Calculated properties

Q: What does r2SCANh give for Ag substituting for Al in rhombohedral BiAlO3 (R3c) (1 in 8)?
A: The calculated largest eigenvalue gap in the neighborhood of the Fermi level is 2.124 eV, the calculated occupied-unoccupied gap is 1.812 eV, the total spin moment ms of the cell is 2 μ_B and the highest spin magnetic moment among all atomic sites is 0.854 μ_B.